Calculations on a neutral Bi vacancy in InBi (space group P4/nmm) (Bi-rich) with r2SCAN+rVV10 yield a formation energy before relaxation of 1.31 eV.
Calculations on a neutral La vacancy in La6P2Se3S (space group C2/m) (site 4i at 0.5 0 0.26, La-rich) with r2SCAN+rVV10 yield a formation energy before relaxation of 3.20 eV.
Calculations on a neutral V$_\text{Ag}$ center in AgCrF$_7$ (space group Pnma) (Ag-rich) with r2SCAN yield a formation energy before relaxation of 4.80 eV and a change in net magnetic moment of 1 Bohr magnetons.
With r2SCAN, we obtain for a neutral B vacancy in Co20Al3B6 (space group Fm-3m) (B-rich) a formation energy before relaxation of 1.89 eV and a change in net magnetic moment of 3.4 Bohr magnetons.
With r2SCAN, we obtain for a neutral V$_\text{S}$ center in luzonite Cu$_3$AsS$_4$ (S-rich) a formation energy before relaxation of 1.98 eV and a change in net magnetic moment of 0.0 Bohr magnetons.
With r2SCAN, we obtain for a neutral V$_\text{W}$ center in WCo$_7$ (space group P-6m2) (W-rich) a formation energy before relaxation of 1.56 eV and a change in net magnetic moment of 6.8 Bohr magnetons.
Calculations on a neutral In vacancy in InGa3N4 (space group P-43m) (In-rich) with r2SCAN yield a formation energy before relaxation of 6.11 eV and a change in net magnetic moment of 3 Bohr magnetons.
With r2SCAN+rVV10, we obtain for a neutral V$_\text{Ti}$ center in 1T-TiTe$_2$ (space group P-3m1) (Ti-rich) a formation energy before relaxation of 4.13 eV and a change in net magnetic moment of 0.0 Bohr magnetons.
With r2SCAN, we obtain for a neutral V$_\text{S}$ center in CaY$_2$S$_4$ (space group Pnma) (Wyckoff position 4c at (0.03, 0.25, 0.88), S-rich limit) a formation energy before relaxation of 5.01 eV.
With r2SCAN, we obtain for a neutral V$_\text{Se}$ center in ordered ZnTe$_{0.125}$Se$_{0.875}$ (space group F-43m) (24g position, fractional coordinates 0.5, 0.25, 0.25, Se-rich chemical potential) a formation energy before relaxation of 4.55 eV and a change in net magnetic moment of 0.0 Bohr magnetons.
With r2SCAN, we obtain for a neutral V$_\text{O}$ center in Mg$_2$Ti$_3$O$_8$ (space group P6$_3$mc) (Wyckoff position 6c at (0.16, 0.84, 0.27), O-rich limit) a formation energy before relaxation of 6.34 eV and a change in net magnetic moment of 1.9 Bohr magnetons.
With r2SCAN+rVV10, we obtain for a neutral V$_\text{Cl}$ center in ordered CsI$_{0.25}$Cl$_{0.75}$ (space group Cmmm) (Wyckoff position 4e at (0.25, 0.25, 0), Cl-rich limit) a formation energy before relaxation of 4.77 eV and a change in net magnetic moment of 1 Bohr magnetons.
Calculations on a neutral Cu vacancy in theta-CuAl2 (space group I4/mcm) (Cu-rich) with r2SCAN yield a formation energy before relaxation of 1.27 eV and a change in net magnetic moment of 0.0 Bohr magnetons.
Calculations on a neutral V$_\text{O}$ center in YAl$_3$O$_6$ (space group C2/c) (8f site at (0.14, -0.03, 0.53), O-rich conditions) with r2SCAN yield a formation energy before relaxation of 7.01 eV and a change in net magnetic moment of 0.0 Bohr magnetons.
With r2SCAN, we obtain for a neutral N vacancy in YMn2SiN (space group Cmcm) (N-rich) a formation energy before relaxation of 3.52 eV and a change in net magnetic moment of 0.0 Bohr magnetons.
With r2SCAN, we obtain for a neutral V$_\text{As}$ center in Hf$_6$C$_4$As (space group Cmcm) (As-rich) a formation energy before relaxation of 3.88 eV.
Calculations on a neutral V$_\text{Sb}$ center in rosiaite-type CaSb$_2$O$_6$ (Sb-rich) with r2SCAN yield a formation energy before relaxation of 13.74 eV and a change in net magnetic moment of 1 Bohr magnetons.
Calculations on a neutral V$_\text{As}$ center in CaPtAs (space group I4$_1$md) (lattice site 4a (0 0 0.81), μ_As at the As-rich limit) with r2SCAN yield a formation energy before relaxation of 3.17 eV and a change in net magnetic moment of 0.0 Bohr magnetons.
Calculations on a neutral Al vacancy in Zn2AlO2N (space group Cmc21) (Al-rich) with r2SCAN yield a formation energy before relaxation of 11.12 eV.
With r2SCAN, we obtain for a neutral V$_\text{Sr}$ center in B2 SrS (Sr-rich) a formation energy before relaxation of 6.09 eV and a change in net magnetic moment of 0.0 Bohr magnetons.
With r2SCAN, we obtain for a neutral V$_\text{Au}$ center in Ba$_8$Rh$_2$Au$_3$ (space group C2/m) (lattice site 2a (0 0 0), μ_Au at the Au-rich limit) a formation energy before relaxation of 1.12 eV and a change in net magnetic moment of 0.2 Bohr magnetons.
With r2SCAN, we obtain for a neutral Ta vacancy in SrTa4O11 (space group P6322) (site 6g at 0.64 0 0, Ta-rich) a formation energy before relaxation of 20.58 eV and a change in net magnetic moment of 1 Bohr magnetons.
With r2SCAN, we obtain for a neutral O vacancy in LaNbO4 (space group I41/a) (O-rich) a formation energy before relaxation of 6.38 eV and a change in net magnetic moment of 0.0 Bohr magnetons.
Calculations on a neutral V$_\text{Ge}$ center in orthorhombic antiperovskite Ca$_3$GeO (space group Pnma) (Ge-rich) with r2SCAN yield a formation energy before relaxation of 4.25 eV.
Calculations on a neutral Vac$_\text{V}$ center in hexagonal VSi$_2$ (V-rich) with r2SCAN yield a formation energy before relaxation of 3.59 eV.
With r2SCAN, we obtain for a neutral C vacancy in Zr8C5N3 (space group R-3m) (site 3a at 0 0 0, C-rich) a formation energy before relaxation of 2.01 eV and a change in net magnetic moment of 0.0 Bohr magnetons.
Calculations on a neutral V$_\text{S}$ center in sphalerite (ZnS) (S-rich) with r2SCAN yield a formation energy before relaxation of 4.59 eV and a change in net magnetic moment of 0.0 Bohr magnetons.
With r2SCAN, we obtain for a neutral V$_\text{Hf}$ center in orthorhombic-I HfO$_2$ (space group Pbca) (Hf-rich) a formation energy before relaxation of 18.82 eV and a change in net magnetic moment of 2 Bohr magnetons.
With r2SCAN+U, we obtain for a neutral O vacancy in CaFeO3 (space group Pnma) (site 8d at 0.21 0.54 0.71, O-rich) a formation energy before relaxation of 2.53 eV and a change in net magnetic moment of 2 Bohr magnetons.
Calculations on a neutral Ge vacancy in Ni2Ge (space group Pnma) (Ge-rich) with r2SCAN yield a formation energy before relaxation of 1.99 eV and a change in net magnetic moment of 0.0 Bohr magnetons.
With r2SCAN, we obtain for a neutral V$_\text{Ge}$ center in Co$_2$Ga$_2$Ge (space group P-3m1) (Ge-rich) (remark: ends as Co on Ge's site beside a vacancy of Co) a formation energy before relaxation of 2.20 eV.
Calculations on a neutral V$_\text{Ba}$ center in tetragonal BaO$_2$ (space group I4/mmm) (Ba-rich) with r2SCAN yield a formation energy before relaxation of 8.27 eV and a change in net magnetic moment of 2 Bohr magnetons.